DFT results

Compound & Space group & Functional & Remark & Result \\
\hline
Na4PtO4 & I4/m & PBE & - & volume of the unit cell 246.7 Å³; number of atoms in the cell 18 \\
Zr2Ni3Si4 & P-3m1 & PBEsol & - & unit-cell volume (9 atoms) 137.0 Å³ \\
InMo3Tc3Se8 & R3 & r²SCAN+rVV10 & - & volume of the unit cell (hexagonal axes, Z = 3) 937.8 Å³ \\
LaSc2Zn & P4/mmm & SevenNet-l3i5 (machine-learned potential) & - & cell volume V 98.78 Å³; number of formula units Z 1 \\
Li2CrO3 & Fddd & r²SCAN+U & - & unit cell volume (Z = 16) 800.6 Å³ \\
SrRuGe3 & I4mm & MACE-MPA-0 (machine-learned potential) & - & volume of the unit cell 209.8 Å³; number of atoms in the cell 10; volume per atom 20.98 Å³ \\
Au6GaSn & R-3 & r2SCAN & - & conventional cell volume (hexagonal axes, Z = 3) 448.1 Å³; volume per atom 18.67 Å³ \\
PbCd4Se5 & Imm2 & PBEsol & - & volume of the conventional unit cell 601.4 Å³; number of atoms in the cell 20 \\
AgGaTe2 & I-42d & PBEsol & - & unit cell volume (Z = 4) 477.4 Å³ \\
PbZnTiS4 & R3m & PBE+D3(BJ) & - & unit cell volume (hexagonal axes) 467.6 Å³; number of formula units Z 3 \\
Ni3Pt & I4/mmm & r2SCAN & - & unit cell volume 94.96 Å³; number of formula units Z 2 \\
MoPt3P5 & Pca21 & r²SCAN+rVV10 & - & volume of the conventional unit cell (Z = 8) 1137 Å³; volume per atom 15.79 Å³ \\
K4AuCuAsP & Cm & r2SCAN & - & cell volume (Z = 2) 441.6 Å³; volume per atom 27.60 Å³ \\
ZrSn2C3 & Imm2 & r2SCAN & - & conventional cell volume (Z = 2) 196.2 Å³ \\
MgHg4Se4Te & I-4m2 & PBEsol & - & cell volume 587.1 Å³; number of atoms in the cell 20 \\
Ta3CS3 & P21/m & r2SCAN & - & cell volume V (Z = 2) 226.8 Å³; volume per atom 16.20 Å³ \\
La2Sb & I4/mmm & revTPSS & - & cell volume (12 atoms) 383.7 Å³; volume per atom 31.97 Å³ \\
BaMgIn2 & Fm-3m & PET-OMAD-S (machine-learned potential) & - & unit cell volume 455.7 Å³; number of formula units Z 4 \\
ordered Cd0.75Hg0.25Te & P-43m & PET-OMat-S+D3(BJ) (machine-learned potential) & - & unit cell volume 278.8 Å³; number of atoms in the cell 8 \\
LaY2Co2B2O3 & I4/mmm & r2SCAN & - & volume of the conventional unit cell 252.0 Å³; number of atoms in the cell 20 \\
Ta2W2Cu & I4/mmm & PBEsol & - & volume of the unit cell (10 atoms) 156.7 Å³ \\
Ba2PtSi & R3m & PBEsol & - & conventional cell volume (hexagonal axes, 12 atoms) 426.2 Å³ \\
CS2 & Cmce & HSE06+D3 & - & cell volume 354.4 Å³; number of atoms in the cell 12; volume per atom 29.53 Å³ \\
CsCd2 & Imma & PBEsol & doubtful: two programs disagree under PBEsol & cell volume (12 atoms) 416.4 Å³; volume per atom 34.70 Å³ \\
TiMoF6 & P21/c & r²SCAN+U & - & conventional cell volume 219.5 Å³; number of formula units Z 2; volume per atom 13.72 Å³ \\
TiNbCN & Pmm2 & MACE-MPA-0 (machine-learned potential) & - & volume of the unit cell (Z = 1) 43.47 Å³ \\
K2Mg2Si2O7 & P-31m & MACE-MPA-0 (machine-learned potential) & - & cell volume V (13 atoms) 153.7 Å³ \\
Cs2BiF6 & P-3m1 & AM05 & - & conventional cell volume 192.9 Å³; number of formula units Z 1; volume per atom 21.43 Å³ \\
MoIr5Al4 & P4/mmm & HSE12+SOC & - & cell volume V (Z = 1) 134.6 Å³ \\
δ-TiH2 & - & PET-OMAD-S (machine-learned potential) & - & unit-cell volume 83.71 Å³; number of atoms in the cell 12 \\
La4ScSbSe2 & P2/m & SevenNet-l3i5 (machine-learned potential) & doubtful: it relaxed to a cell whose proportions differ from the given one's by over 8% & conventional cell volume 258.3 Å³; number of formula units Z 1 \\
ScFe2P & Fm-3m & r²SCAN+rVV10 & - & unit cell volume 183.7 Å³; number of atoms in the cell 16; volume per atom 11.48 Å³ \\